First-principles data

Au3CuCl4 (I-42m) by HSE06 => volume of the unit cell 401.6 Å³, number of atoms in the cell 16
Fr2LiPd3F12 (R-3m) by r2SCAN => unit cell volume (hexagonal axes, Z = 3) 891.0 Å³, volume per atom 16.50 Å³
Ba2Ga2As2P (C2/m) by r2SCAN+rVV10 => volume of the conventional unit cell (Z = 2) 374.1 Å³
D023 ZrAl3 (I4/mmm) by PET-OMat-S (machine-learned potential) => volume of the conventional unit cell (16 atoms) 279.3 Å³
BaMg2AuAg (Fmm2) by PBEsol => volume of the unit cell (Z = 4) 500.4 Å³
sodium metasilicate (Na2SiO3) (Cmc21) by r2SCAN => unit cell volume (24 atoms) 305.8 Å³
Cs2SbF5 (Cmcm) by r2SCAN => volume of the unit cell 682.2 Å³, number of formula units Z 4
Cs2TeCl4Br2 (I4/mmm) by r2SCAN+SOC => cell volume V (Z = 2) 621.6 Å³